Simulation summary

We ran r²SCAN on YTiTaO₆ (yttrium titanium tantalate) (P3̄1c, No. 163) and found that its electron effective mass m* is 5.60 m₀. When As1 Mn2 O7 P1 (Cm, No. 8) is calculated with r2SCAN+U, the electron effective mass m* is 0.49 m₀. When C₁₆H₁₁N₄O₃Re (P1̄, No. 2) is calculated with r2SCAN+rVV10, the electron effective mass m* is 12.00 m₀. When B1 Ca2 H1 N2 (Pnma, No. 62) is calculated with r²SCAN, the electron effective mass m* is 1.30 m₀. We ran r²SCAN on monoclinic copper germanium sulfide (biaxially strained by -3% in the (100) plane, cell otherwise fixed) and found that its electron effective mass m* is 0.17 m₀. When C₁₃H₁₄N₄S (Pc, No. 7) is calculated with r2SCAN+rVV10, the electron effective mass m* is 17.00 m₀. When K1 Na2 P1 (Fm3̄m, No. 225) is calculated with r²SCAN, the electron effective mass m* is 0.17 m₀. When Rb3Rh2IrSe6 (C2/m) is calculated with r²SCAN, the electron effective mass m* is 0.38 m₀. We ran r²SCAN on Ac1 H6 Rh1 (R3̄m, No. 166) and found that its electron effective mass m* is 0.53 m₀. When Cs1 P1 Zn1 (P6̄m2, No. 187) is calculated with r²SCAN (remark: doubtful), the electron effective mass m* is 0.22 m₀. When C₁₁H₁₁N₅O₅ (P1̄, No. 2) is calculated with r2SCAN+rVV10, the electron effective mass m* is 5.10 m₀. We ran GGA-PBEsol on Cs2 Cu1 K1 Rb2 Sb2 (R3̄m, No. 166) (biaxially strained by +2% in the (101̄0) plane, cell otherwise fixed) and found that its electron effective mass m* is 0.18 m₀.